DFT results

formula, space group, method, result, experimental value
Fr2Pu3O14Te2, "P-1, #2", r²SCAN+U, energy above the convex hull 66 meV per atom; theoretical density 6.54 g/cm3, -
MoTe3SeBr, "P-1, #2", r²SCAN+rVV10, energy above the convex hull 30 meV per atom; atomisation energy per atom 3.31 eV/atom; theoretical density 6.02 g/cm3; formation enthalpy with spin-orbit coupling -0.351 eV/atom, -
TlGdBeF6, P21/m, r2SCAN, energy above the convex hull 0.0 meV per atom; atomisation energy per atom 5.27 eV/atom; theoretical density 6.30 g/cm3; formation enthalpy with spin-orbit coupling -3.565 eV/atom, -
MnZn2Te3, "P3m1, #156", r²SCAN+rVV10, energy above the convex hull 18 meV per atom; atomisation energy per atom 2.92 eV/atom; theoretical density 5.42 g/cm3; formation enthalpy with spin-orbit coupling -0.518 eV/atom, -
WO2F2 (tungsten difluoride dioxide), "Pmc21, #26", r²SCAN+rVV10, energy above the convex hull 60 meV per atom; atomisation energy per atom 5.75 eV/atom; theoretical density 4.39 g/cm3; formation enthalpy with spin-orbit coupling -2.569 eV/atom, -
EuSr2Na3Sb2As, "Amm2, #38", r²SCAN+rVV10, energy above the convex hull 23 meV per atom; atomisation energy per atom 3.06 eV/atom; theoretical density 4.46 g/cm3; formation enthalpy with spin-orbit coupling -1.020 eV/atom, -
GaIn2LiI4, "P2/m, #10", r²SCAN+rVV10, energy above the convex hull 87 meV per atom; atomisation energy per atom 2.59 eV/atom; theoretical density 4.76 g/cm3; formation enthalpy with spin-orbit coupling -0.605 eV/atom, -
Ca8As5H, I-4, r²SCAN+rVV10, energy above the convex hull 60 meV per atom; atomisation energy per atom 3.80 eV/atom; theoretical density 3.34 g/cm3, -
YWN3, Ama2, r2SCAN, energy above the convex hull 35 meV per atom; atomisation energy per atom 6.48 eV/atom; theoretical density 7.07 g/cm3; formation enthalpy with spin-orbit coupling -1.177 eV/atom, -
ScSr3P3, "P21/c, #14", r²SCAN+rVV10, energy above the convex hull 33 meV per atom; atomisation energy per atom 4.34 eV/atom; theoretical density 3.30 g/cm3, -
MnSiO3, P21/c, r²SCAN+U, energy above the convex hull 0.0 meV per atom; theoretical density 3.78 g/cm3, density = 3.819 g/cm³ (primitive clinopyroxene)
geigerite Mn5(HAsO4)2(AsO4)2·10H2O, -, r²SCAN+U, energy above the convex hull 1 meV per atom; theoretical density 3.02 g/cm3, "density = 3 g/cm³ (geigerite, calculated from X-ray cell)"
ZnNi4O5, Immm, r²SCAN+U, energy above the convex hull 24 meV per atom; theoretical density 6.82 g/cm3, -
PuAlSrO6, "P-31c, #163", r²SCAN+U, energy above the convex hull 128 meV per atom; theoretical density 5.99 g/cm3, -
Cd2RaP2, "P-3m1, #164", r²SCAN+rVV10, energy above the convex hull 0.0 meV per atom; atomisation energy per atom 2.97 eV/atom; theoretical density 6.45 g/cm3; formation enthalpy with spin-orbit coupling -0.681 eV/atom, -
CoSrKCl5, "C2/c, #15", r²SCAN+U+rVV10, energy above the convex hull 73 meV per atom; theoretical density 2.49 g/cm3, -
Np3LaTl4O12, "Im-3m, #229", r2SCAN, energy above the convex hull 33 meV per atom; atomisation energy per atom 5.51 eV/atom; theoretical density 9.33 g/cm3; formation enthalpy with spin-orbit coupling -2.535 eV/atom, -
KAg2(SeO3)2, P-1, r2SCAN, energy above the convex hull 64 meV per atom; atomisation energy per atom 3.44 eV/atom; theoretical density 4.82 g/cm3, -
IrFeZnO6, "P-31c, #163", r²SCAN+U, energy above the convex hull 120 meV per atom; theoretical density 7.11 g/cm3; formation enthalpy with spin-orbit coupling -1.111 eV/atom, -
In2TlBr4, "C2/m, #12", r²SCAN+rVV10, energy above the convex hull 89 meV per atom; atomisation energy per atom 2.74 eV/atom; theoretical density 4.99 g/cm3; formation enthalpy with spin-orbit coupling -0.776 eV/atom, -
ScWReO8, P3m1, r²SCAN+rVV10, energy above the convex hull 5 meV per atom; atomisation energy per atom 6.38 eV/atom; theoretical density 5.24 g/cm3; formation enthalpy with spin-orbit coupling -2.421 eV/atom, -
Na3MgMn2O6, P1, r²SCAN+U, energy above the convex hull 0.0 meV per atom; theoretical density 4.02 g/cm3, -
MgMo2O5, Cmcm, r²SCAN+U, energy above the convex hull 95 meV per atom; theoretical density 4.89 g/cm3, -
Bi2CuPdO6, P21/c, r²SCAN+U, energy above the convex hull 63 meV per atom; theoretical density 8.96 g/cm3; formation enthalpy with spin-orbit coupling -0.908 eV/atom, -